First-principles data

Compound, Symmetry, Case, Functional, Remark, Result
"amorphous tungsten-niobium-nickel (50 at.% W, 32 at.% Nb and 18 at.% Ni)", -, -, r2SCAN, a learned potential made the glass; some cells are partly ordered, density ρ 13.7 g/cm³
3R-MoSe₂, -, molybdenum vacancy (VMo), r2SCAN+rVV10 with HSE06 band edges, -, "E_ZPL (electron capture, initial charge 0) 0.98 eV; structural relaxation energy after a defect of charge 0 captures an electron 0.08 eV; photoluminescence peak energy for radiative recombination of a conduction-band electron with the defect in charge state 0 0.90 eV; FWHM at 300 K of the luminescence from electron capture by a centre of charge 0 0.15 eV"
PbO₂, Pnma, -, r2SCAN, -, ratio of absorption cross-section to particle volume for a small sphere suspended in water at wavelengths of 400 to 700 nm 8.4 μm²/μm³; ratio of absorption cross-section to particle volume for a small sphere suspended in water at wavelengths of 700 to 1350 nm 3.2 μm²/μm³
Ga3SeS, P2/m, -, HSE06, -, mean atomic volume 21 Å3/atom
Sc4AgZn3, P4/mmm, -, r2SCAN, -, plasma frequency 4.09 eV; root mean square (RMS) electron velocity on the Fermi surface 4.08 ×10⁵ m/s; ρλ 12.7 ×10⁻¹⁶ Ω m²; minimum plasma energy ħω_p 3.73 eV; Drude plasma energy (maximum over directions) 4.26 eV; resistivity × MFP along the best axis 11.8 ×10⁻¹⁶ Ω m²
Bi₂(SeO₃)₃, P2₁/c, -, r2SCAN, -, calculated E_g 4.0 eV
MgHg₂Se₃, Imm2, "nitrogen on the selenium site (NSe), 2b lattice site, (x, y, z) = (0, 0.5, 0.27), growth limit where this defect forms most easily", r2SCAN+rVV10 with HSE06 band edges, further charges may be stable, formation energy (E_F = E_g/2) 3.38 eV
Cs2TcBrCl5, I4mm, -, r2SCAN+rVV10, -, Néel temperature T_N 12 K; mean-field ordering temperature 18 K; Weiss temperature θ_W -34 K; magnon energy bandwidth 4.5 meV; maximum spin-wave velocity 3.4 km/s; minimum magnon velocity v_min 1.6 km/s